LDA run on Cd₃HgZn₂S₆ in P3m1, no. 156 finished: unit cell volume (Z = 1) = 264.6 Å³
GGA-PBEsol run on K₂RbBiF₆ in Fm3̄m, no. 225 finished: cell volume (40 atoms) = 908.5 Å³, volume per atom = 22.71 Å³
r²SCAN+D3 run on ilmenite NiTiO3 in R-3 finished: volume of the conventional unit cell (hexagonal axes, Z = 6) = 297.6 Å³
r²SCAN+rVV10 run on YSb₃Se₆ in P2₁/m, no. 11 finished: cell volume = 556.2 Å³, number of formula units Z = 2
vdW-DF-cx run on chromium(III) sulfate (Cr₂(SO₄)₃) in R3̄, no. 148 finished: unit cell volume (hexagonal axes) = 1255 Å³, number of atoms in the cell = 102, volume per atom = 12.30 Å³
HSE06 run on La₂GaTe in R3̄m, no. 166 finished: cell volume (hexagonal axes, 12 atoms) = 391.5 Å³
GGA-PBEsol run on TaTi₂ in Cmmm, no. 65 finished: cell volume V = 201.3 Å³, number of atoms in the cell = 12, volume per atom = 16.78 Å³
r²SCAN+rVV10 run on alpha-molybdenum trichloride finished: volume of the unit cell (Z = 4) = 363.7 Å³, volume per atom = 22.73 Å³
r²SCAN run on Hf₃VO₈ in P4̄m2, no. 115 finished: cell volume V = 126.4 Å³, number of atoms in the cell = 12, volume per atom = 10.54 Å³
r²SCAN+D3(BJ)-ATM run on C₇H₈O₂Te in P1̄, no. 2 finished: volume of the conventional unit cell (36 atoms) = 385.6 Å³
rev-vdW-DF2 run on L21 Cu₂NiSn finished: volume of the conventional unit cell = 220.3 Å³, number of formula units Z = 4
LDA run on CrB-type tantalum monoboride finished: cell volume = 87.69 Å³, number of atoms in the cell = 8, volume per atom = 10.96 Å³